[PET-OMAD-S+D3(BJ) (machine-learned potential)] Ga₃PAsSb (space group Imm2, orthorhombic): volume of the unit cell (12 atoms) = 273.9 Å³
[r²SCAN] La2YPd2 (space group P4/mbm): volume of the conventional unit cell = 264.6 Å³, number of atoms in the cell = 10
[PBE] In₄AlGaAs₆ (space group C222, orthorhombic): unit cell volume = 658.1 Å³, number of formula units Z = 2
[r²SCAN] K5Co2S6 (space group Cm): unit cell volume (Z = 2) = 743.6 Å³, volume per atom = 28.60 Å³
[HSE06+D3] Te4O4Se3S (space group Cm): conventional cell volume = 503.3 Å³, number of atoms in the cell = 24, volume per atom = 20.97 Å³
[HSE06] Li9SbAs2 (space group R-3m): unit cell volume (hexagonal axes, Z = 3) = 563.8 Å³
[r²SCAN] Fe4Al9 (space group P4/mmm): volume of the conventional unit cell = 195.8 Å³, number of formula units Z = 1
[r²SCAN+rVV10] K2SrI4 (space group Imma): volume of the unit cell = 1392 Å³, number of atoms in the cell = 28, volume per atom = 49.70 Å³
[rev-vdW-DF2] TiMo3S6Te2 (space group P3m1): unit cell volume (12 atoms) = 237.7 Å³
[PET-MAD-S 1.6 (machine-learned potential)] rhombohedral scandium trifluoride (space group R3̄c, rhombohedral): unit cell volume (hexagonal axes, 24 atoms) = 390.9 Å³, volume per atom = 16.29 Å³
[LDA] HfWC₂ (space group P6̄m2, hexagonal): unit cell volume = 44.55 Å³, number of atoms in the cell = 4, volume per atom = 11.14 Å³
[r²SCAN+U] CdFeF₆ (space group C2, monoclinic): volume of the unit cell = 212.3 Å³, number of formula units Z = 2
[LDA] BaSrNb₂O₆ (space group Fm3̄m, cubic): unit cell volume (40 atoms) = 529.8 Å³
[r²SCAN+rVV10] InSbTe₃ (space group P3m1, trigonal): cell volume V (Z = 1) = 161.6 Å³, volume per atom = 32.33 Å³
[vdW-DF-C09] CdZnO₂ (space group P4/mmm, tetragonal): cell volume V (4 atoms) = 47.72 Å³, volume per atom = 11.93 Å³
[r²SCAN+U+rVV10] MgNbOF5·4H2O (space group P21): cell volume V = 385.2 Å³, number of atoms in the cell = 40, volume per atom = 9.630 Å³
[r²SCAN] Mn4SiBi2 (space group I4/mcm): conventional cell volume (Z = 4) = 535.4 Å³, volume per atom = 19.12 Å³
[r²SCAN] PbCd(BO₃)₂ (space group R3̄, rhombohedral): conventional cell volume (hexagonal axes, Z = 3) = 339.0 Å³, volume per atom = 11.30 Å³
[SevenNet-l3i5 (machine-learned potential)] NaSnS₂ (space group Fd3̄m, cubic): volume of the unit cell = 1445 Å³, number of atoms in the cell = 64, volume per atom = 22.57 Å³
[RPBE] InAlAsBi (space group Pmm2, orthorhombic): unit cell volume (4 atoms) = 129.8 Å³
[r²SCAN+rVV10] GaCrMoTe₄ (space group P3m1, trigonal): volume of the conventional unit cell = 192.2 Å³, number of atoms in the cell = 7, volume per atom = 27.45 Å³
[PET-MAD-S 1.6 (machine-learned potential)] tantalum(V) oxide (space group Cmmm, orthorhombic): cell volume = 193.0 Å³, number of formula units Z = 2, volume per atom = 13.78 Å³
[r²SCAN+D4] BaSnS₂ (space group P2₁/c, monoclinic): conventional cell volume (16 atoms) = 466.1 Å³
[r²SCAN+rVV10] AgSc₂AsTe₂ (space group R3̄m, rhombohedral): conventional cell volume (hexagonal axes, Z = 3) = 430.0 Å³